[r²SCAN+rVV10] ScCl3·6H2O in P21/c: C44 = 7.5 GPa, C55 = 7.3 GPa, C66 = 12.4 GPa, C15 = 2.3 GPa, C25 = 0.9 GPa, C35 = -2.3 GPa
[DFT-r2SCAN] Nd2O2(CN2) in P-3m1: mean Nd Bader volume = 17.3 Å^3, mean C Bader volume = 8.2 Å^3, mean O Bader volume = 14.6 Å^3, mean N Bader volume = 19.0 Å^3
[r²SCAN+rVV10] C16H9NO2S in P-1: calculated band gap = 2.38 eV
[r²SCAN+U] Li3MnV(P2O7)2 in P1: per-atom electron population of the occupied O(2p) states = 5.1, centroid of the occupied O 2p PDOS (E_VBM = 0) = -4.45 eV
[DFT-r2SCAN] Y2Pd3Ga4Al in P-4m2: reflectance at 450 nm = 42 %, reflectance at 550 nm = 54 %, reflectance at 633 nm = 64 %, reflectance at 650 nm = 64 %
[DFT-r2SCAN] L12 Pt3Sn in Pm-3m, (311) slab, film thickness 3.6 Å: work function φ = 4.92 eV
[DFT-r2SCAN] Ni4Au3 in I4/mmm: C11 = 232 GPa, C12 = 149 GPa, C13 = 165 GPa, C33 = 176 GPa, C44 = 58.1 GPa, C66 = 57.4 GPa
[DFT-r2SCAN] ScHfNi10 in Pmmm: electronic density of states at the Fermi level N(EF) = 0.71 per eV per atom
[r²SCAN+rVV10] amorphous As5Te50S45 (remark: a learned potential made the glass; this method failed its lab check; its conductivities tend to be low): harmonic Allen-Feldman heat conductivity at 300 K = 0.138 W/m·K, thermal diffusivity at 300 K = 0.111 mm²/s
[DFT-r2SCAN] CrB-type VB: vibrational free energy at 50 K = 89 meV/atom, vibrational free energy at 100 K = 89 meV/atom, vibrational free energy at 200 K = 85 meV/atom, vibrational free energy at 298 K = 76 meV/atom, vibrational free energy at 600 K = 18 meV/atom, vibrational free energy at 1000 K = -113 meV/atom
[r²SCAN+rVV10] Tl2PbPuCl8 in P2/m: hole mass 3° off the bc-plane normal = 0.80 m_0, mh* (3° from c) = 3.0 m_0, hole mass along the b-axis = 21 m_0
[r²SCAN+U+rVV10] TlBiMnBr6 in P-31c: effective mass of electrons = 1.00 m_0
[DFT-HSE06] NaLiSc2S4 in P3m1: lattice constant a = 3.709 Å, c-axis lattice parameter = 25.84 Å, D_calc = 2.676 g/cm^3, average nearest-neighbor distance = 2.629 Å, smallest first-neighbour distance of lithium = 2.646 Å, longest center-to-vertex distance in the Li coordination polyhedron = 2.794 Å
[r²SCAN+rVV10] Cs2MgBr4 in I4/mmm: Vzz at the Cs nucleus = -0.39 ×10²¹ V/m², asymmetry parameter of the electric field gradient at Cs = 0.00, Cs quadrupolar coupling constant CQ (absolute value) = 0.032 MHz, position of the highest-frequency peak in the cesium NQR spectrum = 0.007 MHz, Vzz at the Mg nucleus = -0.61 ×10²¹ V/m², asymmetry parameter of the electric field gradient at Mg = 0.00
[HSE06 with spin–orbit coupling] ordered Mg0.5Cd0.5SiAs2 in I-4, holes in the valence band: largest ratio of power factor to scattering time at 300 K = 17 ×10¹⁰ W/(m K² s), largest ratio of power factor to scattering time at 600 K = 44 ×10¹⁰ W/(m K² s), largest ratio of power factor to scattering time at 900 K = 63 ×10¹⁰ W/(m K² s)
[SCAN] NaBrO3 in P213: elastic tensor component C33 = 69.6 GPa, elastic tensor component C44 = 18.9 GPa, elastic tensor component C66 = 18.9 GPa [measured: C44 15 GPa (cubic, single crystal, 298 K)]